Computed values

At the PW91 level, LiAg₂Ge (No. 225) shows a volume of the unit cell (Z = 4) of 268.9 Å³ and a volume per atom of 16.80 Å³.
At the PET-MAD-S 1.6+D3(BJ) (machine-learned potential) level, Hf₃S₂Se₂Te₂ (No. 5) shows a volume of the unit cell (18 atoms) of 475.6 Å³ and a volume per atom of 26.42 Å³.